Computed values

At the GGA-PBEsol level, Pd4AlGaS6 (P1) shows a cell volume (12 atoms) of 222.3 Å³.

According to r2SCAN+rVV10, K1 Ru8 Sn4 Sr2 Ta3 Ti1 (P4/mmm, tetragonal) has a cell volume (19 atoms) of 408.3 Å³ and a volume per atom of 21.49 Å³.

According to r2SCAN meta-GGA, Ge2 Pt3 Sc2 (Pbam, orthorhombic) has a cell volume (14 atoms) of 234.9 Å³.

At the r2SCAN+U+rVV10 level, Cl12 Fe3 Rb4 (I4/mmm, tetragonal) shows a cell volume (Z = 2) of 974.7 Å³.

At the r2SCAN meta-GGA level, Au2AgAl (Cmmm) shows a cell volume of 134.3 Å³ and a number of atoms in the cell of 8.

According to MACE-MPA-0 (machine-learned potential), Pb7 S5 Se1 Te1 (R3m, rhombohedral) has a cell volume (hexagonal axes) of 1208 Å³ and a number of atoms in the cell of 42.

According to r2SCAN meta-GGA, B6 Nb1 Ti2 (P6/mmm, hexagonal) has a cell volume (9 atoms) of 78.75 Å³.

At the GGA-PBEsol level, CaGa3 (Pm-3m) shows a cell volume (4 atoms) of 77.11 Å³ and a volume per atom of 19.28 Å³.

At the DFT-LDA level, Cd6 Mg1 S6 Se2 Zn1 (Fmm2, orthorhombic) shows a cell volume (64 atoms) of 1507 Å³.

According to r2SCAN meta-GGA, C3 Hf1 Si2 (P3m1, trigonal) has a cell volume of 145.5 Å³ and a number of formula units Z of 2.

According to SevenNet-l3i5 (machine-learned potential), Mg1 O2 Zn1 (P3m1, trigonal) has a cell volume of 49.31 Å³ and a number of atoms in the cell of 4.

According to PET-OMat-S (machine-learned potential), Hf2 O8 Ti1 Zr1 (P-4m2, tetragonal) has a cell volume of 132.8 Å³ and a number of formula units Z of 1.

According to GGA-PBEsol, ScCo2Sn (Fm-3m) has a cell volume (16 atoms) of 229.1 Å³ and a volume per atom of 14.32 Å³.

According to r2SCAN meta-GGA, C15 HfCr2 has a cell volume (24 atoms) of 374.6 Å³.

At the GGA-PBEsol level, Ba2 Ge4 Pt2 Sb1 Sn1 (Amm2, orthorhombic) shows a cell volume (20 atoms) of 459.4 Å³.

At the GGA-PBE level, VW (Pm-3m) shows a cell volume of 29.21 Å³ and a number of atoms in the cell of 2.